Calculated properties

Task: estimate the r²SCAN+rVV10 result for thallium barium uranium sulfide (TlBa3US6) (space group R-3c, no. 167) (T = 300 K).
Answer: median phonon mean free path for heat conduction 20 nm, median v_g (heat carriers) 1.7 km/s and median lifetime of the phonons responsible for heat conduction 12 ps

Task: estimate the r2SCAN meta-GGA result for copper aluminum titanium sulfide (CuAlTiS4) (space group Imma, no. 74) (T = 300 K).
Answer: median phonon mean free path for heat conduction 87 nm, median v_g (heat carriers) 3.5 km/s and median lifetime of the phonons responsible for heat conduction 20 ps

Task: estimate the r²SCAN+U result for magnesium cobalt fluoride (Mg2CoF6) (space group R3, no. 146) (T = 600 K).
Answer: median phonon mean free path for heat conduction 13 nm, median v_g (heat carriers) 3.0 km/s and median lifetime of the phonons responsible for heat conduction 3.8 ps

Task: estimate the r2SCAN meta-GGA result for yttrium silver oxide (Y3AgO6) (space group P-1, no. 2) (T = 600 K).
Answer: median phonon mean free path for heat conduction 36 nm, median v_g (heat carriers) 3.4 km/s and median lifetime of the phonons responsible for heat conduction 9.0 ps

Q: What does r2SCAN meta-GGA give for InGaS3 (space group P61) (at 600 K)?
A: The median phonon mean free path for heat conduction is 57 nm, the median v_g (heat carriers) is 2.0 km/s and the median lifetime of the phonons responsible for heat conduction is 25 ps.

Task: estimate the r2SCAN meta-GGA result for NaAl(PO4)F (space group C2/c, no. 15) (T = 300 K).
Answer: median phonon mean free path for heat conduction 8.9 nm, median v_g (heat carriers) 3.7 km/s and median lifetime of the phonons responsible for heat conduction 2.6 ps

Task: estimate the r2SCAN meta-GGA result for RbGdO2 (space group R-3m) (at 300 K).
Answer: median phonon mean free path for heat conduction 18 nm, median v_g (heat carriers) 2.4 km/s and median lifetime of the phonons responsible for heat conduction 8.2 ps

Q: What does r²SCAN+rVV10 give for Ba3SiS5 (space group Pnma) (at 600 K)?
A: The median phonon mean free path for heat conduction is 15 nm, the median v_g (heat carriers) is 2.2 km/s and the median lifetime of the phonons responsible for heat conduction is 6.3 ps.

Q: What does r2SCAN meta-GGA give for Er2OS2 (space group P21/c) (at 300 K)?
A: The median phonon mean free path for heat conduction is 44 nm, the median v_g (heat carriers) is 2.2 km/s and the median lifetime of the phonons responsible for heat conduction is 17 ps.

Q: What does r2SCAN meta-GGA give for Zn3(AsO4)2 (space group P21/c, no. 14) (T = 300 K)?
A: The median phonon mean free path for heat conduction is 4.0 nm, the median v_g (heat carriers) is 2.1 km/s and the median lifetime of the phonons responsible for heat conduction is 1.8 ps.

Task: estimate the r2SCAN meta-GGA result for B2 FeCo (T = 300 K).
Answer: median phonon mean free path for heat conduction 66 nm, median v_g (heat carriers) 2.9 km/s and median lifetime of the phonons responsible for heat conduction 20 ps

Task: estimate the r²SCAN+rVV10 result for Ba3SbBO3 (space group P63/mmc, no. 194) (T = 600 K).
Answer: median phonon mean free path for heat conduction 12 nm, median v_g (heat carriers) 2.1 km/s and median lifetime of the phonons responsible for heat conduction 5.3 ps

Q: What does r2SCAN meta-GGA give for orthorhombic Fe3B (T = 600 K)?
A: The median phonon mean free path for heat conduction is 14 nm, the median v_g (heat carriers) is 3.4 km/s and the median lifetime of the phonons responsible for heat conduction is 3.8 ps.

Task: estimate the r²SCAN+rVV10 result for CuAlGeTe4 (space group I-4, no. 82) (T = 300 K).
Answer: median phonon mean free path for heat conduction 79 nm, median v_g (heat carriers) 1.7 km/s and median lifetime of the phonons responsible for heat conduction 41 ps

Task: estimate the r2SCAN meta-GGA result for half-Heusler ZrCoSb (space group F-43m) (at 300 K).
Answer: median phonon mean free path for heat conduction 43 nm, median v_g (heat carriers) 2.9 km/s and median lifetime of the phonons responsible for heat conduction 15 ps

Task: estimate the r2SCAN meta-GGA result for Ca2Bi2O2S3 (space group C2/m, no. 12) (T = 300 K).
Answer: median phonon mean free path for heat conduction 17 nm, median v_g (heat carriers) 2.1 km/s and median lifetime of the phonons responsible for heat conduction 8.0 ps

Task: estimate the r²SCAN+U result for strontium chromium fluoride (SrCrF4) (space group I4/mcm, no. 140) (T = 300 K).
Answer: median phonon mean free path for heat conduction 30 nm, median v_g (heat carriers) 2.6 km/s and median lifetime of the phonons responsible for heat conduction 10 ps

Q: What does r2SCAN meta-GGA give for zinc gallium oxide (Zn2Ga2O5) (space group R3m, no. 160) (T = 300 K)?
A: The median phonon mean free path for heat conduction is 26 nm, the median v_g (heat carriers) is 2.9 km/s and the median lifetime of the phonons responsible for heat conduction is 8.3 ps.

Task: estimate the r²SCAN+rVV10 result for magnesium beryllium telluride (MgBeTe2) (space group I-42d, no. 122) (T = 300 K).
Answer: median phonon mean free path for heat conduction 93 nm, median v_g (heat carriers) 2.0 km/s and median lifetime of the phonons responsible for heat conduction 47 ps

Task: estimate the r²SCAN+rVV10 result for AuSeO3 (space group P-1, no. 2) (T = 300 K).
Answer: median phonon mean free path for heat conduction 12 nm, median v_g (heat carriers) 1.7 km/s and median lifetime of the phonons responsible for heat conduction 7.8 ps

Task: estimate the r2SCAN meta-GGA result for ordered Mg0.75Zn0.25O (space group P-43m, no. 215) (T = 300 K).
Answer: median phonon mean free path for heat conduction 68 nm, median v_g (heat carriers) 4.4 km/s and median lifetime of the phonons responsible for heat conduction 17 ps

Task: estimate the r2SCAN meta-GGA result for cerium erbium sulfide (CeEr3S6) (space group P21/m, no. 11) (T = 300 K).
Answer: median phonon mean free path for heat conduction 39 nm, median v_g (heat carriers) 2.2 km/s and median lifetime of the phonons responsible for heat conduction 18 ps

Q: What does r2SCAN meta-GGA give for gadolinium indium oxide (Gd3InO6) (space group R-3, no. 148) (T = 600 K)?
A: The median phonon mean free path for heat conduction is 51 nm, the median v_g (heat carriers) is 2.6 km/s and the median lifetime of the phonons responsible for heat conduction is 17 ps.

Q: What does r2SCAN meta-GGA give for lanthanum lutetium oxide (LaLuO3) (space group R-3, no. 148) (T = 300 K)?
A: The median phonon mean free path for heat conduction is 64 nm, the median v_g (heat carriers) is 2.4 km/s and the median lifetime of the phonons responsible for heat conduction is 21 ps.